Simulation summary

SiTi₃ [Pm3̄n, No. 223] | SevenNet-0 (machine-learned potential) | average volume per atom: 15.5 Å³/atom
AgZnGa2 [C2/c] | DFT-r2SCAN | shortest Zn–Ga bond length: 2.58 Å | shortest Ag–Ga bond length: 2.63 Å
CaAg2Al [R-3m] | DFT-r2SCAN | unscreened free-carrier plasma energy ħω_p: 6.32 eV | lowest unscreened intraband plasma energy over electric-field directions: 4.90 eV | lowest plasmon energy: 3.31 eV | extent of the optically clear region above the plasmon energy: 0.00 eV | localized surface plasmon resonance quality factor −ε_1/ε_2 at 633 nm: 2.0 | absorptance averaged over the solar spectrum in the opaque limit: 27 %
AlCsF₆V [Imma, No. 74] | r²SCAN+U | average volume per atom: 14.8 Å³/atom
MgNb₄O₁₂V [P1, No. 1] | r²SCAN+U | E_hull: 98 meV/atom | D_calc: 4.85 g/cm³
ILi₃Te [P2₁/m, No. 11] | r²SCAN+rVV10 | average Li Bader charge: 0.88 e | average Te Bader charge: -1.73 e | average I Bader charge: -0.92 e
Au3SiP7 [P21/m] | DFT-r2SCAN | average Bader volume of Au: 21.4 Å^3 | average Bader volume of Si: 11.5 Å^3 | average Bader volume of P: 17.8 Å^3
Co₃FeZr₄ [I4/mmm, No. 139] | DFT-r2SCAN | plasma frequency ω_p: 4.33 eV | square root of the mean-square Fermi velocity: 4.70 ×10⁵ m/s | λ × ρ_0: 13.1 ×10⁻¹⁶ Ω m² | min. plasma freq.: 4.26 eV | largest principal plasma frequency: 4.49 eV | resistivity–mean free path product along the best axis: 12.8 ×10⁻¹⁶ Ω m²
Ni₂Si/InGaP₂(001) Schottky contact | r²SCAN with HSE06 band edges (remark: this method failed a lab check: a barrier's change between two contacts on one III–V crystal; this method failed a lab check: a barrier's change between two nitrides or other such compounds on Si or Ge) | Schottky barrier height for electrons: 0.95 eV | Schottky barrier height for holes: 0.79 eV
Ca₄Mg₃ [R3̄, No. 148] | DFT-r2SCAN | average interband dielectric loss factor ε″ over the 800–2500 nm band: 24
Ni3Ga2Ge [C2/m] | DFT-r2SCAN | average volume per atom: 13.4 Å³/atom
MgNi₇Sb₂ [I4/mmm, No. 139] | DFT-r2SCAN | average interband dielectric loss factor ε″ over the 800–2500 nm band: 51
F₆MnMo [R3̄, No. 148] | r²SCAN+U | D_calc: 3.90 g/cm³
BrNaO₂Te [P2₁/m, No. 11] | DFT-r2SCAN | hole eff. mass (12° from [101̄]): 0.73 m₀ | b-axis hole mass m_h,b: 1.4 m₀ | hole eff. mass (7° from [101]): 2.1 m₀
F₆K₂RbU [R3, No. 146] | r²SCAN+U shifted to the HSE06 gap | computed absorption onset relative to the band gap: 1.77 eV | E_onset (direct absorption, α = 10/μm): 3.85 eV | direct optical absorption coefficient α at λ = 589 nm: 0.24 per μm | ideal solar cell efficiency for a 0.5 μm thick absorber with direct absorption only: 6.3 %
Ga₂O₄Sr [P2₁/c, No. 14], at 300 K | DFT-r2SCAN | lattice thermal conductivity: 1.5 W/mK | phonon thermal conductivity of the isotopically pure crystal: 1.5 W/mK | lattice thermal conductivity of a polycrystal with 100 nm grains: 1.3 W/mK | lattice thermal diffusivity: 0.67 mm²/s | C_V: 2.27 MJ/(m³ K) | heat-capacity-weighted relative anharmonic linewidth (% of phonon frequency): 2.9
GeO₂ (1 0 0) [Pnma, No. 62], 7.2 Å film | revTPSS | surface IP: 6.50 eV
Rh₄Sc₂ZnZr [R3̄m, No. 166] | DFT-r2SCAN | formation enthalpy: -0.93 eV atom⁻¹
AuLa₂Ni [Pmc2₁, No. 26] | DFT-r2SCAN | elastic constant C11: 87.3 GPa | elastic constant C12: 59.1 GPa | elastic constant C13: 53.9 GPa | elastic constant C22: 88.5 GPa | elastic constant C23: 60.1 GPa | elastic constant C33: 83.5 GPa
a-Ge₁₂Si₂₆As₁₄Te₄₈ (at.%) | r²SCAN+rVV10 (remark: a learned potential made the glass) | material density: 4.57 g/cm³
CoFe₅ [P1̄, No. 2] | DFT-r2SCAN | average volume per atom: 11.5 Å³/atom
C₈H₈DyNO₉ [P1̄, No. 2] | r²SCAN+rVV10 | ratio of bulk modulus to shear modulus: 3.00 | longitudinal wave velocity: 4.35 km/s | shear sound velocity: 2.09 km/s | Debye velocity: 2.35 km/s | θ_D: 324 K | κ_min: 1.0 W/mK
La2Y5 [C2/c] | DFT-r2SCAN | nearest-neighbour Y–Y distance: 3.52 Å | shortest La–Y bond length: 3.59 Å
Cu₄NiPd₄ [I4/mmm, No. 139] | DFT-r2SCAN (remark: metallic, and in good metals electrons carry most of the heat) | ratio of bulk modulus to shear modulus: 2.90 | longitudinal wave velocity: 4.91 km/s | shear sound velocity: 2.39 km/s | Debye velocity: 2.68 km/s | θ_D: 340 K | κ_min: 0.97 W/mK
BiFeO₃ [C2/m, No. 12] | r²SCAN+U | CBM effective mass: 6.30 m₀
Hf2TiPd4As4 [Pm] | HSE06+SOC | thermopower of the undoped material at 300 K assuming DOS-proportional scattering: 13 μV K⁻¹ | thermopower of the undoped material at 600 K assuming DOS-proportional scattering: 14 μV K⁻¹ | thermopower of the undoped material at 900 K assuming DOS-proportional scattering: 14 μV K⁻¹
AlCl₆Cr [C2, No. 5] | r²SCAN+U+rVV10 | local magnetic moment on Cr: 2.73 Bohr magnetons
Ag₄Mg₂Sc₃ [P3̄m1, No. 164] | DFT-r2SCAN | V_zz(Mg): -0.42 ×10²¹ V/m² | EFG asymmetry parameter η at the Mg site: 0.00 | absolute value of eQV_zz/h at the magnesium nucleus: 2.03 MHz | Mg NQR frequency ν_NQR (highest line): 0.610 MHz
CdGaNO [Pca2₁, No. 29], lithium dopant on a cadmium site, in equilibrium with the phases into which the crystal would decompose | r²SCAN with HSE06 band edges | formation energy (charge 0, Fermi level at VBM): 2.50 eV | formation energy (charge -1, Fermi level at VBM): 3.33 eV
Fm-3m CoSi2(111) on R-3m BaTiF6(11-20) | r²SCAN+rVV10 (remark: this method failed a lab check: work of separation) | work of separation: 0.222 J m⁻²
CsK2LaBr6 [R3] | r²SCAN+rVV10 | computed E_g^dir: 4.55 eV
Nb₄Pt₃Rh [P4/mmm, No. 123] | DFT-r2SCAN (remark: metallic, and in good metals electrons carry most of the heat) | ratio of bulk modulus to shear modulus: 2.21 | longitudinal wave velocity: 5.35 km/s | shear sound velocity: 2.84 km/s | Debye velocity: 3.18 km/s | θ_D: 375 K | κ_min: 0.97 W/mK